AlMnSi (I4mm, No. 107); r2SCAN; density 5.13 g/cm³; atomisation energy per atom 4.12 eV atom⁻¹
ordered Rb1.5Na0.5O (Ibam, No. 72); r2SCAN+rVV10; density 3.60 g/cm³; decomposition energy (negative if stable) 76 meV/atom; atomisation energy per atom 2.67 eV atom⁻¹
GdBrCl (P63mc, No. 186); r2SCAN+rVV10; density 5.41 g/cm³; decomposition energy (negative if stable) 4 meV/atom; atomisation energy per atom 4.56 eV atom⁻¹
NaAuSe (I4/m); r2SCAN; density 5.58 g/cm³; atomisation energy per atom 3.03 eV atom⁻¹